r2SCAN gives a (100)-oriented TiBi2O5 surface (Cmc2_1, No. 36) a surface energy γ of 0.8 J/m².